First-principles data

Crystal & Symmetry & Method & Result \\
\hline
BaSrZnAg & F-43m & MS-PBEl & volume of the conventional unit cell (16 atoms) 524.7 Å³ \\
CaMn$_{2}$O$_{4}$ & Pbcm & r2SCAN+D3 & volume of the conventional unit cell 300.4 Å³; number of atoms in the cell 28; volume per atom 10.73 Å³ \\